DFT results

r²SCAN and r²SCAN+rVV10 gives AlBiTeCl4 in I-4, tetragonal a static dielectric constant of 9.1.
HSE06 with spin–orbit coupling predicts that mobile holes (h⁺) in Bi2Sr2O2Te3 in C2/m, monoclinic has a thermopower at 300 K for a doping level of 1e+18 cm⁻³ of 402 μV/K, a thermopower at 300 K for a doping level of 1e+19 cm⁻³ of 226 μV/K and a thermopower at 300 K for a doping level of 1e+21 cm⁻³ of 33 μV/K.
r2SCAN predicts that Pd5V in Amm2, orthorhombic has a plasma frequency of 2.91 eV, a square root of the mean-square Fermi velocity of 2.29 ×10⁵ m/s, a product of resistivity and mean free path of 16.1 ×10⁻¹⁶ Ω m², a lowest plasma frequency ωp of 2.23 eV, a maximum plasma frequency of 3.69 eV and a ρλ product along the best axis of 11.8 ×10⁻¹⁶ Ω m².
r²SCAN+rVV10 predicts that the (11-21) surface of Mo5Ru in P-3m1 has an E_surf of 3.33 J/m².